Calculated properties

InGa4Sb5 (R3m) | r2SCAN+rVV10 | unit-cell volume (hexagonal axes, 30 atoms): 891.9 Å³ | volume per atom: 29.73 Å³
Ag2ZnSnS4 (AZTS) (P2) | r²SCAN | unit-cell volume (Z = 2): 372.6 Å³